Simulation summary

According to DFT (LDA), Sr3Ag4Ga4 intermetallic (Immm) has a unit cell volume (22 atoms) of 491.7 Å³. At the DFT (PBEsol) level, β-NiZn (Pm-3m) shows a unit-cell volume (2 atoms) of 23.03 Å³ and a volume per atom of 11.52 Å³. At the PET-MAD-S 1.6 (machine-learned potential) level, D022 TaGa3 shows a cell volume V of 123.6 Å³, a number of atoms in the cell of 8 and a volume per atom of 15.45 Å³. At the DFT (PBEsol) level, Ti4CoGa3 intermetallic (P4/mmm) shows a unit cell volume of 115.8 Å³ and a number of atoms in the cell of 8. At the DFT (r2SCAN) level, LiTi3O6 (Cm) shows a conventional cell volume (20 atoms) of 204.8 Å³ and a volume per atom of 10.24 Å³. At the HSE06+D3 level, Cu3SnO5 (copper tin oxide) (P1) shows a unit cell volume (Z = 1) of 99.00 Å³. At the DFT (r2SCAN) level, Zr3SiO8 (P-43m) shows a unit-cell volume of 127.3 Å³, a number of atoms in the cell of 12 and a volume per atom of 10.61 Å³. At the hybrid DFT (HSE06) level, BaCa2Zn11 intermetallic (Immm) shows a cell volume V (Z = 2) of 555.5 Å³.